Computed values

[hybrid DFT (HSE06)] Ru2CoAl3 (P4/mmm, No. 123) (remark: without LO-TO splitting): ω_max(Γ) = 408 1/cm
[DFT (r2SCAN)] Zr2P (Cmmm): volume = 19.0 Å^3/atom
[DFT (r2SCAN)] CaPdPt2 (R-3m, No. 166): 400–700 nm absorption cross section per volume of a sphere in water in the small-particle limit = 19 μm²/μm³, 700–1350 nm absorption cross section per volume of a sphere in water in the small-particle limit = 4.1 μm²/μm³
[DFT (r2SCAN)] NiRh2Ir9 (P4/mmm, No. 123): volume = 13.9 Å^3/atom